First-principles data

According to PBE+D3(BJ), MoReS4 (P-3m1) has a unit-cell volume of 203.7 Å³, a number of atoms in the cell of 12 and a volume per atom of 16.97 Å³. At the DFT (LDA) level, Fe (Im-3m) shows a unit cell volume (2 atoms) of 20.77 Å³. According to optB88-vdW, Nb4Rh4Bi3Sb (P-43m) (remark: doubtful) has a unit-cell volume (Z = 1) of 252.2 Å³ and a volume per atom of 21.01 Å³. According to DFT (r2SCAN), Ta4Fe2NiPtSn4 (I-4) has a volume of the conventional unit cell of 436.0 Å³ and a number of formula units Z of 2. According to HSE06+D3, Zr2N2ClI (Pmm2) has a unit cell volume of 134.5 Å³ and a number of formula units Z of 1. At the rVV10 level, C12H12Cl4N2Pd (P-1) shows a volume of the unit cell (Z = 1) of 356.0 Å³ and a volume per atom of 11.48 Å³. At the rev-vdW-DF2 level, ordered InTe0.5Se0.5 (P2/m) shows a volume of the unit cell (8 atoms) of 266.6 Å³. According to DFT-PBEsol, MnAu5Sb (P4/mmm) has a cell volume V of 131.9 Å³ and a number of atoms in the cell of 7. According to bond-order (force field), wurtzite CdTe (P63mc) has a volume of the unit cell of 136.3 Å³ and a number of formula units Z of 2. According to DFT-PBEsol, InSn (P-6m2) has a unit cell volume of 51.92 Å³, a number of formula units Z of 1 and a volume per atom of 25.96 Å³. At the DFT (r2SCAN) level, KIr4B4 (I4/m) shows a volume of the unit cell (18 atoms) of 231.1 Å³. According to DFT-PBEsol, MgAg2In (Fm-3m) has a cell volume (16 atoms) of 292.8 Å³. At the DFT (r2SCAN) level, InGa2Y3N6 (Amm2) shows a unit cell volume (24 atoms) of 358.8 Å³. According to DFT (r2SCAN), HfCo2Ga5 (I4/mmm) has a volume of the unit cell of 227.4 Å³ and a number of atoms in the cell of 16. At the DFT-PBEsol level, FeRh5Ga4 (P4/mmm) shows a cell volume (Z = 1) of 133.1 Å³. According to GFN1-xTB (tight binding), AlGa3P3As (Amm2) has a volume of the unit cell of 358.8 Å³ and a number of formula units Z of 2.